{"compound": "KGdP4O12", "space_group": "C2/c", "system": "temp. 300 K", "method": "r²SCAN", "lattice thermal conductivity along the a axis within a single 100 nm grain [W/mK]": 1.2, "κL along b in a single 100 nm grain [W/mK]": 1.0, "c-axis lattice thermal conductivity of a single 100 nm grain [W/mK]": 1.0}
{"compound": "Cr2S3", "space_group": "P2_1/m", "system": "temp. 300 K", "method": "r²SCAN", "lattice thermal conductivity along the a axis within a single 100 nm grain [W/mK]": 4.2, "κL along b in a single 100 nm grain [W/mK]": 13, "c-axis lattice thermal conductivity of a single 100 nm grain [W/mK]": 4.5}
{"compound": "Sr2MgBiSb", "space_group": "Cmc2_1", "system": "temp. 300 K", "method": "r2SCAN+rVV10", "lattice thermal conductivity along the a axis within a single 100 nm grain [W/mK]": 1.5, "κL along b in a single 100 nm grain [W/mK]": 0.80, "c-axis lattice thermal conductivity of a single 100 nm grain [W/mK]": 1.1}
{"compound": "BaAu2(SO4)4", "space_group": "C2/m", "system": "temp. 600 K", "method": "r²SCAN", "lattice thermal conductivity along the a axis within a single 100 nm grain [W/mK]": 0.43, "c-axis lattice thermal conductivity of a single 100 nm grain [W/mK]": 0.63}
{"compound": "I-Cu2WS4", "system": "temp. 300 K", "method": "r2SCAN+rVV10", "lattice thermal conductivity along the a axis within a single 100 nm grain [W/mK]": 6.4, "κL along b in a single 100 nm grain [W/mK]": 6.4, "c-axis lattice thermal conductivity of a single 100 nm grain [W/mK]": 0.83}
{"compound": "Sr3CoRuO6", "space_group": "C2/c", "system": "temp. 600 K", "method": "r2SCAN+U", "lattice thermal conductivity along the a axis within a single 100 nm grain [W/mK]": 1.8, "κL along b in a single 100 nm grain [W/mK]": 1.4, "c-axis lattice thermal conductivity of a single 100 nm grain [W/mK]": 1.5}
{"compound": "12R-Ba4CeMn3O12", "system": "temp. 600 K", "method": "r2SCAN+U", "lattice thermal conductivity along the a axis within a single 100 nm grain [W/mK]": 1.5, "κL along b in a single 100 nm grain [W/mK]": 1.5, "c-axis lattice thermal conductivity of a single 100 nm grain [W/mK]": 1.6}
{"compound": "BaPdSe2", "space_group": "Cmcm", "system": "temp. 300 K", "method": "r2SCAN+rVV10", "lattice thermal conductivity along the a axis within a single 100 nm grain [W/mK]": 1.1, "κL along b in a single 100 nm grain [W/mK]": 1.1, "c-axis lattice thermal conductivity of a single 100 nm grain [W/mK]": 1.5}
{"compound": "Ba2AgTeO6", "space_group": "I4/m", "system": "temp. 300 K", "method": "r²SCAN", "lattice thermal conductivity along the a axis within a single 100 nm grain [W/mK]": 2.3, "κL along b in a single 100 nm grain [W/mK]": 2.3, "c-axis lattice thermal conductivity of a single 100 nm grain [W/mK]": 1.3}
{"compound": "Mg2MnSbO6", "space_group": "P1", "system": "temp. 300 K", "method": "r2SCAN+U", "lattice thermal conductivity along the a axis within a single 100 nm grain [W/mK]": 7.2, "κL along b in a single 100 nm grain [W/mK]": 6.8, "c-axis lattice thermal conductivity of a single 100 nm grain [W/mK]": 7.4}
{"compound": "NaP4N7", "space_group": "C2/c", "system": "at 600 K", "method": "r²SCAN", "lattice thermal conductivity along the a axis within a single 100 nm grain [W/mK]": 4.2, "κL along b in a single 100 nm grain [W/mK]": 5.6, "c-axis lattice thermal conductivity of a single 100 nm grain [W/mK]": 9.9}
{"compound": "CuMg2GaSe4", "space_group": "I-42m", "system": "temp. 300 K", "method": "r²SCAN", "lattice thermal conductivity along the a axis within a single 100 nm grain [W/mK]": 3.2, "κL along b in a single 100 nm grain [W/mK]": 3.2, "c-axis lattice thermal conductivity of a single 100 nm grain [W/mK]": 2.6}
{"compound": "NASICON-type BaZr4(PO4)6", "system": "temp. 300 K", "method": "r²SCAN", "lattice thermal conductivity along the a axis within a single 100 nm grain [W/mK]": 1.1, "κL along b in a single 100 nm grain [W/mK]": 1.1, "c-axis lattice thermal conductivity of a single 100 nm grain [W/mK]": 1.1}
{"compound": "CuNiGaF6", "space_group": "P-31c", "system": "temp. 300 K", "method": "r2SCAN+U", "lattice thermal conductivity along the a axis within a single 100 nm grain [W/mK]": 2.3, "κL along b in a single 100 nm grain [W/mK]": 2.3, "c-axis lattice thermal conductivity of a single 100 nm grain [W/mK]": 0.97}
{"compound": "BaSiTeO6", "space_group": "P312", "system": "temp. 600 K", "method": "r²SCAN", "lattice thermal conductivity along the a axis within a single 100 nm grain [W/mK]": 4.2, "κL along b in a single 100 nm grain [W/mK]": 4.2, "c-axis lattice thermal conductivity of a single 100 nm grain [W/mK]": 1.9}
{"compound": "NiPt2Se6", "space_group": "C2/m", "system": "temp. 600 K", "method": "r2SCAN+rVV10", "lattice thermal conductivity along the a axis within a single 100 nm grain [W/mK]": 0.65, "κL along b in a single 100 nm grain [W/mK]": 12, "c-axis lattice thermal conductivity of a single 100 nm grain [W/mK]": 6.0}